DFT results

tetragonal ZnIn2Te4 (zinc indium telluride) in #82 by HSE06 with spin–orbit coupling -> undoped Seebeck coefficient (a, 900 K) -386 μV/K, undoped Seebeck coefficient (c, 900 K) -95 μV/K
tetragonal Hf2TiNi4Sb4 in #121 by r²SCAN with spin–orbit coupling (remark: The undoped crystal's own electrons and holes change the coefficient by 10 μV/K or more up to 10¹⁸ per cm³ at 600 K and up to 10¹⁹ at 900 K, and the second set's often at heavier doping and lower temperature too. Those values hang on the gap, and on giving electrons and holes the same relaxation time. HSE06 gives these bands a gap of 0.73 eV) -> undoped Seebeck coefficient (300 K) 225 μV/K, undoped Seebeck coefficient (600 K) 48 μV/K, undoped Seebeck coefficient (900 K) -27 μV/K
Cu2CdSiSe2S2 in C2 by r²SCAN with spin–orbit coupling (remark: The undoped crystal's own electrons and holes change the coefficient by 10 μV/K or more up to 10¹⁸ per cm³ at 900 K, and the second set's often at heavier doping and lower temperature too. Those values hang on the gap, and on giving electrons and holes the same relaxation time. r2SCAN usually makes a gap too narrow. HSE06 gives these bands a gap of 1.85 eV) -> undoped Seebeck coefficient (600 K) -632 μV/K, undoped Seebeck coefficient (900 K) -419 μV/K
ZnSnAsP in R3m by r²SCAN with spin–orbit coupling (remark: The undoped crystal's own electrons and holes change the coefficient by 10 μV/K or more up to 10¹⁹ per cm³ at 600 K and up to 10¹⁹ at 900 K, and the second set's often at heavier doping and lower temperature too. Those values, of which some even have their sign reversed, hang on the gap, and on giving electrons and holes the same relaxation time. r2SCAN usually makes a gap too narrow. HSE06 gives these bands a gap of 0.57 eV) -> undoped Seebeck coefficient (a, 300 K) -202 μV/K, undoped Seebeck coefficient (a, 600 K) -104 μV/K, undoped Seebeck coefficient (a, 900 K) -85 μV/K, undoped Seebeck coefficient (c, 300 K) -345 μV/K, undoped Seebeck coefficient (c, 600 K) -268 μV/K, undoped Seebeck coefficient (c, 900 K) -268 μV/K
InSiSe3 in P-31m by HSE06 with spin–orbit coupling -> undoped Seebeck coefficient (a, 900 K) -685 μV/K, undoped Seebeck coefficient (c, 900 K) -452 μV/K
orthorhombic Ba2ZnBi2 in #72 by r²SCAN with spin–orbit coupling (remark: The undoped crystal's own electrons and holes change the coefficient by 10 μV/K or more up to 10²⁰ per cm³ at 300 K, up to 10²⁰ at 600 K and up to 10²⁰ at 900 K, and the second set's often at heavier doping and lower temperature too. Those values hang on the overlap, and on giving electrons and holes the same relaxation time. r2SCAN can close a real gap. HSE06 gives these bands no gap) -> undoped Seebeck coefficient (a, 300 K) 40 μV/K, undoped Seebeck coefficient (a, 600 K) 57 μV/K, undoped Seebeck coefficient (a, 900 K) 52 μV/K, undoped Seebeck coefficient (b, 300 K) -28 μV/K, undoped Seebeck coefficient (b, 600 K) -35 μV/K, undoped Seebeck coefficient (b, 900 K) -42 μV/K
tetragonal TlInSe2 in I4/mcm by HSE06 with spin–orbit coupling -> undoped Seebeck coefficient (600 K) -21 μV/K, undoped Seebeck coefficient (900 K) -39 μV/K
ScIr3Si7 in R-3c by HSE06 with spin–orbit coupling -> undoped Seebeck coefficient (300 K) -40 μV/K, undoped Seebeck coefficient (600 K) -34 μV/K, undoped Seebeck coefficient (900 K) -20 μV/K